MnFeP<sub>2</sub> (Pmn2<sub>1</sub>)
functional: r²SCAN
logarithmic derivative of the magnetic moment with respect to volume: 3.18
bulk modulus (K): 92.5 GPa

CaMnBi<sub>2</sub> (P4/nmm)
functional: r2SCAN+rVV10
logarithmic derivative of the magnetic moment with respect to volume: 0.20
bulk modulus (K): 38.4 GPa

CoNi2Sn4 (R-3m)
functional: r²SCAN
logarithmic derivative of the magnetic moment with respect to volume: 2.12
bulk modulus (K): 101 GPa

MnNiSi (Pnma)
functional: r²SCAN
logarithmic derivative of the magnetic moment with respect to volume: 0.70
bulk modulus (K): 156 GPa

Cu<sub>2</sub>VGe (P4/mmm)
functional: r²SCAN
logarithmic derivative of the magnetic moment with respect to volume: 4.82
bulk modulus (K): 133 GPa

Sr2RuTaO6 (C2/m)
functional: r²SCAN
logarithmic derivative of the magnetic moment with respect to volume: 0.02
bulk modulus (K): 185 GPa

CsYbCoS3 (Cmcm)
functional: r2SCAN+rVV10
logarithmic derivative of the magnetic moment with respect to volume: 0.13
bulk modulus (K): 31.9 GPa

Ti2RhGa3 (P63/mmc)
functional: r²SCAN
logarithmic derivative of the magnetic moment with respect to volume: 2.86
bulk modulus (K): 132 GPa

Sc<sub>6</sub>C<sub>3</sub>S<sub>2</sub> (C2/m)
functional: r²SCAN
logarithmic derivative of the magnetic moment with respect to volume: 1.28
bulk modulus (K): 109 GPa

HfNiRhIn (F-43m)
functional: r²SCAN
logarithmic derivative of the magnetic moment with respect to volume: 4.45
bulk modulus (K): 172 GPa

LaYCo<sub>4</sub>P<sub>4</sub> (P4/mmm)
functional: r²SCAN
logarithmic derivative of the magnetic moment with respect to volume: 0.55
bulk modulus (K): 129 GPa

Sr<sub>3</sub>CaMg (C2/m)
functional: r²SCAN
logarithmic derivative of the magnetic moment with respect to volume: 0.77
bulk modulus (K): 14.9 GPa